Computed values

Ba₂Au₆SnSi (space group R3̄m, rhombohedral) by r²SCAN -> spectral reflectance R(λ) at 450 nm 52 %, spectral reflectance R(λ) at 550 nm 58 %, spectral reflectance R(λ) at 633 nm 59 %, spectral reflectance R(λ) at 650 nm 59 %
CaMg₂(PO₄)₂ (space group P3̄, trigonal) by HSE06 -> calculated bandgap energy 6.82 eV
Cu6AuAl2 (space group P-1) by r²SCAN -> mean Cu Bader volume 13.1 Å^3, mean Au Bader volume 21.9 Å^3, mean Al Bader volume 7.2 Å^3
Lu₃Mn₃Ga₂Si (space group P6̄2m, hexagonal) by r²SCAN -> absorption cross section per particle volume (C_abs/V) for a small sphere immersed in water, 400 to 700 nm 18 μm²/μm³, absorption cross section per particle volume (C_abs/V) for a small sphere immersed in water, 700 to 1350 nm 4.6 μm²/μm³
gadolinium arsenide (GdAs) (space group Fm3̄m, cubic) by r²SCAN+D4 -> spin moment at the Gd site 7.03 μB
Mn2Hf3Si4 (space group C2/m) by r²SCAN -> heat of formation -0.58 eV/atom
K₂CaV₂O₇ (space group P1̄, triclinic) by r²SCAN -> effective electron mass at 24° to the [110] direction 12 m0, effective electron mass at 12° to the [11̄0] direction 14 m0
NbNi₁₄Zn (space group P4/mmm, tetragonal) by r²SCAN -> magnetization M 0.44 μB/atom